Computed values

Compound & Space group & Functional & Bare Drude plasma energy [eV] & Minimum unscreened plasma energy over polarizations [eV] & Lowest plasmon energy [eV] & Localized surface plasmon resonance quality factor −ε$_{1}$/ε$_{2}$ at 633 nm & Total solar absorptance of an opaque surface [%] & Luminous transmittance of a 10 nm thick film [%] \\
\hline
Pd$_{3}$Te$_{2}$ & Cmcm, #63 & r²SCAN & 4.85 & 3.52 & 16.37 & 0.83 & 35 & 38 \\